- LaSc3N4 (Cmmm): BLYP unit cell volume (Z = 2) 221.4 Å³
- C15H14BrN3O4 (P21): r²SCAN+rVV10 volume of the conventional unit cell 718.5 Å³, number of atoms in the cell 74